Task: estimate the r²SCAN+rVV10 result for strontium calcium copper antimonide (SrCaCu2Sb4) in #99.
Answer: magnetic moment per atom 0.00 μ_B/atom

Task: estimate the r2SCAN result for sodium copper sulfide (NaCu3S2) in #227.
Answer: magnetic moment per atom 0.00 μ_B/atom

Q: What does r2SCAN give for Cd2As2Te5 in C2?
A: The magnetic moment per atom is 0.00 μ_B/atom.

Q: What does r2SCAN give for intermetallic Y2ScMg4Ir3 in #127?
A: The magnetic moment per atom is 0.00 μ_B/atom.

Task: estimate the r²SCAN+D4 result for P2S2BrCl in #31.
Answer: magnetic moment per atom 0.00 μ_B/atom

Task: estimate the r2SCAN result for intermetallic LaRh in #63.
Answer: magnetic moment per atom 0.00 μ_B/atom

Task: estimate the optB88-vdW result for demicheleite-(Cl) (bismuth sulfochloride) in #62.
Answer: magnetic moment per atom 0.00 μ_B/atom

Task: estimate the r2SCAN result for Y2CdO2Cl4 in #11.
Answer: magnetic moment per atom 0.00 μ_B/atom